First-principles data

formula & symmetry & theory & unit cell volume (6 atoms) [Å³] \\
\hline
hexagonal Al₅Sr & #191 & r²SCAN & 123.7 \\